crystal	symmetry	system	theory	result
CaB5O7F3	#36	T = 300 K	r²SCAN	median speed (heat carriers) 2.6 km/s
PtTe2	P-3m1	at 300 K	r²SCAN+rVV10	median speed (heat carriers along the best direction) 1.6 km/s; median lifetime (heat carriers along the best direction) 21 ps
SrCaB5O9Cl·H2O	P1	at 300 K	r²SCAN	median speed (heat carriers) 2.3 km/s
ThTe2I2	#12	T = 300 K	r²SCAN+rVV10	median speed (heat carriers along the worst direction) 0.78 km/s; median lifetime (heat carriers along the worst direction) 26 ps
RbMgScCl6	#163	T = 300 K	r²SCAN+rVV10	median speed (heat carriers along the best direction) 1.6 km/s; median lifetime (heat carriers along the best direction) 2.5 ps
CsLuW2O8	#13	T = 300 K	r²SCAN	median speed (heat carriers along the worst direction) 0.84 km/s; median lifetime (heat carriers along the worst direction) 10 ps
CaCu2O3	#59	T = 600 K	r²SCAN	median speed (heat carriers along the best direction) 2.2 km/s; median lifetime (heat carriers along the best direction) 1.6 ps
In2MoSbO8	#65	T = 600 K	r²SCAN+U	median speed (heat carriers along the worst direction) 2.8 km/s; median lifetime (heat carriers along the worst direction) 5.5 ps
La2Fe2O3S2	#139	T = 300 K	r²SCAN	median speed (heat carriers along the best direction) 2.3 km/s; median lifetime (heat carriers along the best direction) 2.5 ps
Eu2TiO5	Pnma	at 300 K	r²SCAN	median speed (heat carriers along the best direction) 2.6 km/s; median lifetime (heat carriers along the best direction) 15 ps
TiP2Se6	#146	T = 600 K	r²SCAN+rVV10	median speed (heat carriers along the worst direction) 1.3 km/s; median lifetime (heat carriers along the worst direction) 20 ps
BaSbO2Cl	#63	T = 600 K	r²SCAN	median speed (heat carriers along the best direction) 2.4 km/s; median lifetime (heat carriers along the best direction) 3.7 ps
RbEuI3	Cmcm	at 300 K	r²SCAN+rVV10	median speed (heat carriers along the best direction) 1.1 km/s; median lifetime (heat carriers along the best direction) 1.7 ps
BiAlO3	Pcca	at 300 K	r²SCAN	median speed (heat carriers along the worst direction) 1.5 km/s; median lifetime (heat carriers along the worst direction) 19 ps
PbFeGe3O7(OH)2·H2O	P21/m	at 300 K	r²SCAN+U	median speed (heat carriers) 2.4 km/s
aurivilliusite (Hg2OI)	-	T = 300 K	r²SCAN+rVV10	median speed (heat carriers along the worst direction) 0.66 km/s; median lifetime (heat carriers along the worst direction) 6.7 ps